Computed values

Calculations on fcc Cu(111) with a cubic FeNi3(111) overlayer with r2SCAN+rVV10 yield a work of separation W_sep of 4.20 J m⁻², a shortest film–substrate distance of 2.50 angstrom and a contact potential difference (CPD) of 0.15 eV.

Calculations on monoclinic Ga2Al2B2Sb5P (C2, No. 5) with PBEsol yield a polycrystalline longitudinal sound velocity of 4.817 km/s, a transverse wave speed cT in a polycrystalline solid of 2.710 km/s and a ΘD (elastic) of 314.1 K.

With r²SCAN, we obtain for monoclinic Sr8Ag2In (C2/m, No. 12) an average QTAIM charge of Sr of 0.97 e, an average QTAIM charge of Ag of -2.47 e and an average QTAIM charge of In of -2.79 e.

With r²SCAN, we obtain for Zr3Cu4Si2/Ge(100) an interfacial energy of 0.39 J m⁻².

Calculations on monoclinic ScBi2SeS3Cl (Cm, No. 8) (+1.5% biaxial strain in the (001) plane) with PET-OMat-S+D3(BJ) (machine-learned potential) (remark: doubtful: it relaxed to a cell whose proportions differ from the given one's by over 8%) yield an elastic strain energy of 3.665 meV/atom and an average of the two in-plane principal stresses (tension taken as positive) of 1.661 GPa.

With HSE06+D3(BJ), we obtain for rhombohedral BaS2O6 (R3, No. 146) an atomic volume of 19.4 A^3/atom.

With r2SCAN+rVV10, we obtain for a film of Ta(110) on TaN-terminated Ta2N(10−11) a work of separation W_sep of 3.71 J m⁻², a Wad (capped at 2γ_metal) of 3.71 J m⁻², a Young contact angle θY of 72.7 degrees and a separation between the metal and substrate slabs of 1.75 angstrom.

Calculations on orthorhombic HfZr2RhAu2Al3 (Amm2, No. 38) with r²SCAN yield an elastic tensor component C44 of 67.6 GPa, an elastic tensor component C55 of 98.1 GPa and an elastic tensor component C66 of 99.7 GPa.

With r2SCAN + spin-orbit coupling, we obtain for hole carriers in trigonal BaSr2Sb2 (P-3m1, No. 164) (remark: The undoped crystal's own electrons and holes change the coefficient by 10 μV/K or more up to 10¹⁸ per cm³ at 900 K, and the second set's often at heavier doping and lower temperature too. Those values hang on the gap, and on giving electrons and holes the same relaxation time. r2SCAN usually makes a gap too narrow. HSE06 gives these bands a gap of 1.58 eV) a thermoelectric power at 900 K and a carrier density of 1e+18 cm⁻³ of 712 μV K⁻¹, a thermoelectric power at 900 K and a carrier density of 1e+19 cm⁻³ of 525 μV K⁻¹, a thermoelectric power at 900 K and a carrier density of 1e+20 cm⁻³ of 330 μV K⁻¹ and a thermoelectric power at 900 K and a carrier density of 1e+21 cm⁻³ of 150 μV K⁻¹.

With r²SCAN, we obtain for monoclinic La2Ru2Zn2C (C2/m, No. 12) an atomic volume of 19.2 A^3/atom.

With HSE06, we obtain for rhombohedral KRuBi2O6 (R3, No. 146) (-2.4% biaxial strain in the (0001) plane) a net magnetic moment μ of 0.30 Bohr magnetons per atom.

Calculations on cubic Ta6Ni16Ge7 (Fm-3m, No. 225) with r²SCAN yield an elastic tensor component C11 of 363 GPa, an elastic tensor component C12 of 160 GPa and an elastic tensor component C44 of 105 GPa.